Calculated properties

Within HSE06 hybrid DFT, a F substitutional on O paired with an Y monovacancy in cubic yttrium oxide (remark: the host may rearrange around F_O–v_Y(+1)) is found to have a metastable (0/+1) thermodynamic transition level above the valence band edge of 1.84 eV and a metastable donor ionization energy (0/+1) of 3.82 eV.
Within r2SCAN+U, RbCoVF6 [C2/c, no. 15] is found to have a μ_0M_s of 0.083 T.
Within r2SCAN+rVV10 with HSE06 band edges, a Te monovacancy in indium(III) telluride (In2Te3) [I41md, no. 109] (8b position, fractional coordinates 0, 0.24, 0.23) is found to have a (0/+2) thermodynamic transition level above the valence band edge of 0.23 eV, a (0/+2) thermodynamic transition level below the conduction band edge of 1.69 eV, an acceptor ionization energy (−1/0) of 1.24 eV, a (−1/0) thermodynamic transition level below the conduction band edge of 0.67 eV, a (−2/−1) thermodynamic transition level above the valence band edge of 1.33 eV and a (−2/−1) thermodynamic transition level below the conduction band edge of 0.59 eV.
Within BEEF-vdW, SrCaFeGeO6 [F-43m, no. 216] (fixed SrCaFeSnO6 cell) is found to have a net magnetization of 0.40 Bohr magnetons per atom.
Within r2SCAN+rVV10, SrIn2P2 [P63/mmc, no. 194] is found to have an average on-site force constant of Sr of 80 N/m, an average on-site force constant of In of 115 N/m and an average on-site force constant of P of 128 N/m.
Within r2SCAN+rVV10, Ba3TeO4Br2 [Amm2] is found to have a cell volume per atom of 23.5 Å³ per atom.
WCr3Ir4 [I4/mmm, no. 139] was studied in r2SCAN+SOC, where its W orbital moment for magnetization along the c axis equals -0.068 μ_B and its μ_orb of W (spins ∥ a) equals -0.051 μ_B.
Sr2ZnBi2 (011) [Ibam, no. 72] (outermost layer Bi, subsurface Sr) was studied in r2SCAN+rVV10, where its Bi surface-atom displacement along the outward normal, referenced to the slab center equals 0.16 Å.
NiRh5Ga6 [C2/m, no. 12] was studied in r2SCAN meta-GGA, where its gallium 4p occupation number per atom equals 2.1 and its band center ε_4p − EF of occupied Ga states equals -4.83 eV.
The (111) surface of Ti8CN7 [Fm-3m] (ending in half a plane of Ti over CN3) was studied in r2SCAN meta-GGA, where its work function Φ equals 3.49 eV.
Within r2SCAN meta-GGA, LaGa2Al2 [I4/mmm, no. 139] is found to have an ε2^inter(3 eV) of 22 and an ε2^inter(5 eV) of 8.3.
Within PET-OMat-S (machine-learned potential), Mn2B2Ge [Cmmm, no. 65] (remark: without LO-TO splitting) is found to have an ω_max(Γ) of 903 cm-1.
Within r2SCAN+U and HSE06, BaNi3V2O8(OH)2 [R-3m, no. 166] is found to have an optical permittivity ε_opt of 3.81, an optical refractive index of 1.95, an optical anisotropy Δn of 0.004, a reflectivity below the band gap of 0.104, an electronic dipole polarizability of 24.1 Å³ per formula unit and a frequency of the highest polar LO mode of 3321 cm-1.
HgGa2SiP4 (100) [I-4, no. 82] was studied in r2SCAN meta-GGA, where its surface ionisation energy equals 5.64 eV.
Rh2IrPt [P4/mmm, no. 123] was studied in r2SCAN meta-GGA, where its E_f equals -0.05 eV atom⁻¹.
glassy (PbO)0.274(Bi2O3)0.039(SiO2)0.687 was studied in r2SCAN+rVV10 (remark: a learned potential made the glass), where its mass density ρm equals 4.56 g/cm³.
Bi2O3 [Pbcn] was studied in r2SCAN+rVV10, where its bismuth 6s occupation number per atom equals 1.7, its centroid of the occupied Bi 6s PDOS (E_VBM = 0) equals -8.55 eV, its bismuth 6p occupation number per atom equals 1.4, its centroid of the occupied Bi 6p PDOS (E_VBM = 0) equals -3.57 eV, its oxygen 2p occupation number per atom equals 5.0 and its centroid of the occupied O 2p PDOS (E_VBM = 0) equals -2.62 eV.
Within r2SCAN meta-GGA, CdHgZn2S4 [I-4, no. 82] is found to have an incompressibility of 69 GPa.
Ca2Rh5Ge4 [Fmmm, no. 69] was studied in r2SCAN meta-GGA, where its ε2^inter(3 eV) equals 9.4 and its ε2^inter(5 eV) equals 6.8.
The (113) surface of LuZrCdTl5 [P4/mmm] was studied in r2SCAN meta-GGA, where its work function Φ equals 3.89 eV.
Within r2SCAN meta-GGA, a-Al2O3 with a crystalline Mo3WC4 overlayer, with 4.5 O/nm² at the interface (remark: a learned potential made the glass; this method failed its lab check) is found to have a metal gate effective work function of 4.457 eV.
HfCoIn [Cmcm, no. 63] was studied in r2SCAN meta-GGA, where its ε2^inter(0.5 eV) equals 52, its ε2^inter(0.75 eV) equals 48, its ε2^inter(1 eV) equals 32, its ε2^inter(1.25 eV) equals 26, its ε2^inter(1.5 eV) equals 23 and its ε2^inter(2 eV) equals 21.
NiPd3Sb12 [R-3, no. 148] was studied in r2SCAN+rVV10, where its E_f equals -0.20 eV atom⁻¹.
Sr2TbPaO6 [P21/c, no. 14] was studied in r2SCAN meta-GGA, where its energy separation ΔE to the next valence band equals 0.00 eV.
Within r2SCAN+rVV10, C15H13N3O5 [P-1, no. 2] is found to have a distance to the convex hull of 397 meV/atom, a cohesive energy Ec of 4.97 eV atom⁻¹ and a crystallographic density Dx of 1.60 g/cm³.
the HgMgS (6.25% Hg)/Zn0.4375Cd0.5625S0.375Se0.625 heterojunction on ZnSe(001) was studied in HSE06+SOC, where its conduction-band offset (second layer minus the first layer) equals -0.767 eV, its valence-band offset (first layer minus the second layer) equals -1.163 eV, its calculated bandgap of the first layer equals 3.808 eV and its calculated bandgap of the second layer equals 1.878 eV.
Within DFT (PBEsol), Al2S3 [R-3c] (at 4 GPa) is found to have a lowest ω_opt(Γ) (< 0 if imaginary) of 171.0 cm-1.
Within r2SCAN meta-GGA, a dilute Te solute in Sr2IrO4 [I41/acd] (remark: it replaces Ir; with a chemical potential of -0.06 eV for the replaced atom) is found to have a solution enthalpy referenced to the pure solute element of -0.75 eV.
A Sn substitutional on Sb in CsSbPo2 [P21/c, no. 14] was studied in HSE06 hybrid DFT, where its (−1/+1) thermodynamic transition level above the valence band edge equals 0.42 eV and its (−1/+1) thermodynamic transition level below the conduction band edge equals 0.32 eV.
TiNbO3(PO4) [P1, no. 1] was studied in r2SCAN meta-GGA, where its calculated direct gap Eg^dir equals 3.10 eV.
YFe2CAs [Cmcm, no. 63] was studied in r2SCAN meta-GGA, where its incompressibility equals 126 GPa.
Within r2SCAN meta-GGA, Hf2PtAl2 [P4/mbm] is found to have a calculated bandgap energy of 0.00 eV.